First-principles data

[r2SCAN+rVV10] monoclinic BiSc3S6 (space group P2_1/m), (20-1) surface: surface ionization energy = 5.43 eV
[r2SCAN+U] BaYNiO4 (space group I4mm): site moments (Ni) = 1.19 μB
[r2SCAN+rVV10] orthorhombic Sn3SbAs2 (space group Fmm2): theoretical band gap = 0.00 eV
[r2SCAN] Dy7Ir2Te2 (space group Imm2): density = 10.1 g/cm³
[r2SCAN] Sn2GeSi9 (space group P3m1), neutral Si vacancy (site 3 of 9), 48-atom cell, from the pure elements: formation energy = 2.12 eV
[PBEsol+SOC] tetragonal CaMnAsH (space group P4/nmm): density of states within about 0.2 eV of the Fermi level = 0.377 states/eV per atom, largest spin moment on one atom = 1.776 μB, largest orbital moment on one atom, in size = 0.029 μB
[r2SCAN] CaPt2In5 (space group Immm): states at the Fermi level = 0.29 per eV per atom
[HSE06+D3] wolframite-type MnMoO4 (space group P2/c) (remark: D3 may have made this false; in its own antiferromagnetic order): magnetic moment = 0.00 μB per atom
[HSE06] YSBr (space group Pmmn): theoretical layer band gap = 4.02 eV
[r2SCAN+U] monoclinic Li3MnRuO6 (space group C2): nearest neighbours (Mn–O) = 1.89 Å, nearest neighbours (Ru–O) = 1.95 Å, nearest neighbours (Li–O) = 1.98 Å
[r2SCAN] hexagonal Th2Ni17 (space group P6_3/mmc): magnetisation = 0.36 T, spin polarisation at Fermi level = -66 %
[r2SCAN+U] In3PuCl6 (space group P21/c): energy above hull = 37 meV/atom, density = 4.11 g/cm³
[r2SCAN with spin–orbit coupling] ZnIn2SnP4 (space group I-42m), holes: Seebeck coefficient at 300 K (doping 1e+18 per cm³) = 510 μV/K, Seebeck coefficient at 300 K (doping 1e+19 per cm³) = 318 μV/K, Seebeck coefficient at 300 K (doping 1e+20 per cm³) = 155 μV/K, Seebeck coefficient at 300 K (doping 1e+21 per cm³) = 45 μV/K
[r2SCAN+rVV10 with HSE06 band edges] orthorhombic PtSi(011)/hexagonal CdSe(10-10) interface (remark: this method failed a lab check: a barrier's change between two metals on one substrate): electron barrier = 0.0284 eV, hole barrier = 1.43 eV
[r2SCAN+rVV10 with HSE06 band edges] Ba2AgSb (space group Fm-3m), Te on Sb's site, in the growth that favours it most: formation energy with Fermi level at valence band top (charge +1) = 0.77 eV, formation energy with Fermi level at valence band top (charge 0) = 1.25 eV
[r2SCAN shifted to the HSE06 gap] monoclinic La2O2(O2) (space group C2/m): refractive index at long wavelengths = 1.97, electronic permittivity = 3.88, refractive index at 589 nm = 2.00, birefringence at long wavelengths = 0.097, birefringence at 589 nm = 0.099, Abbe number = 41
[r2SCAN] orthorhombic SrLaAgSi3 (space group Fmmm): shear modulus = 50.6 GPa, Young's modulus = 124 GPa, Poisson ratio = 0.22, density = 5.01 g/cm³, hydrostatic bulk modulus = 72.4 GPa, universal anisotropy index = 0.17
[r2SCAN with HSE06 band edges] trigonal Cu2InGaO4 (space group P-3m1), point defect F_O, defect at 2d (1/3, 2/3, 0.42), optimal synthesis conditions for its formation: formation energy with Fermi level in mid gap = 1.22 eV
[r2SCAN+U] monoclinic Tl2CdUBr8 (space group P2/m): site moments (U) = 1.97 μB
[r2SCAN+rVV10] tetragonal PrOI(001)/hexagonal Si3N4(10-10) interface: work of separation = 0.357 J/m², shortest distance across = 2.87 Å, interface dipole = -1.33 eV
[PBEsol+DMFT] NbSn3S8 (space group P2/m), sheet, 1 layer: largest lasting moment of a d shell in the paramagnet = 0.231 μB, largest instantaneous moment of a d shell = 1.656 μB, mass enhancement of the quasiparticles = 1.168
[r2SCAN] cubic La4Ir7Ge6 (space group Im-3m): colour CIELAB (L*) = 78, colour CIELAB (a*) = -1, colour CIELAB (b*) = 2, colour CIELAB (C*) = 2
[r2SCAN+U] triclinic LaTi4(PO4)6 (space group P1): energy above hull = 7 meV/atom, density = 3.30 g/cm³
[r2SCAN] BaPdCuAl5 (space group Imm2): shear modulus = 53.8 GPa, Young's modulus = 131 GPa, Poisson ratio = 0.21, density = 4.76 g/cm³, hydrostatic bulk modulus = 74.9 GPa, universal anisotropy index = 0.14